Calculations on ZrHfBa2O6 (P4/mmm, No. 123) with PBEsol yield a unit cell volume of 145.4 Å³ and a number of formula units Z of 1.
With PBEsol+U, we obtain for Cu6ScLaCa (P6/mmm, No. 191) a volume of the conventional unit cell of 318.2 Å³ and a number of atoms in the cell of 18.
With MS2, we obtain for K2NaSb (P63mc) a unit cell volume (8 atoms) of 311.0 Å³.
With r2SCAN, we obtain for Hf2Sc20Ba4Cs2Ge6N17 (I4/mmm, No. 139) a unit-cell volume (Z = 2) of 1813 Å³.
With r2SCAN, we obtain for Ac2Cu2O5 (Pbam) a conventional cell volume (Z = 4) of 481.0 Å³.
Calculations on CdMgO2 (I-42d, No. 122) with SevenNet-0 (machine-learned potential) yield a conventional cell volume (16 atoms) of 231.9 Å³.
With PET-MAD-S 1.6 (machine-learned potential), we obtain for MgHf2B6 (P6/mmm) a cell volume of 87.59 Å³ and a number of formula units Z of 1.
With r2SCAN, we obtain for AlIn4N5 (I-4m2, No. 119) a unit cell volume of 288.4 Å³ and a number of atoms in the cell of 20.